crystal & space group & functional & unscreened plasma frequency [eV] & root-mean-square Fermi velocity [×10⁵ m/s] & ρ$_{0λ}$ product [×10⁻¹⁶ Ω m²] & plasma frequency along the direction where it is lowest [eV] & highest plasma frequency ω$_{p}$ in any direction [eV] & ρ$_{0λ}$ along the best axis [×10⁻¹⁶ Ω m²] \\
\hline
Ta$_{2}$Te & #12 & DFT-r2SCAN & 2.30 & 3.23 & 32.3 & 2.11 & 2.47 & 28.0 \\